Y2Cl2I3Br in P1
functional: r2SCAN+D3(BJ)
unit cell volume: 312.0 Å³
number of formula units Z: 1

intermetallic Sc4PdNi2Cu in R-3m
functional: GGA-PBEsol
conventional cell volume (hexagonal axes): 386.7 Å³
number of formula units Z: 3